Calculated properties

Formula & Symmetry & Case & Functional & Remark & ω$_{max}$(Γ) [cm⁻¹] \\
\hline
wurtzite MgSe & P6$_{3}$mc, No. 186 & (10$\bar{1}$0)-plane biaxial strain: -4.5% & PBEsol & without LO-TO splitting & 300 \\
3R-NbSe$_{2}$ & - & - & GFN1-xTB (tight binding) & doubtful: it relaxed to a cell whose proportions differ from the given one's by over 8%; without LO-TO splitting & 266 \\
CaAuAs & P6$_{3}$/mmc, No. 194 & - & r2SCAN & without LO-TO splitting & 228 \\
CaMg$_{3}$O$_{4}$ & Pmmm, No. 47 & - & r2SCAN & without LO-TO splitting & 604 \\
Sn2Si3Ge3 & Pm & +1% uniaxial strain along [001] & GFN1-xTB (tight binding) & without LO-TO splitting & 366 \\
Bi$_{2}$FeSbO$_{8}$ & Cmmm, No. 65 & - & r2SCAN+U & has imaginary modes; without LO-TO splitting & 655 \\
HfZrGe$_{2}$O$_{8}$ & I$\bar{4}$m2, No. 119 & (100)-plane biaxial strain: +0.8% & r2SCAN & without LO-TO splitting & 902 \\
SrHfNiAs$_{2}$ & I$\bar{4}$m2, No. 119 & - & PET-OMat-S (machine-learned potential) & without LO-TO splitting & 238 \\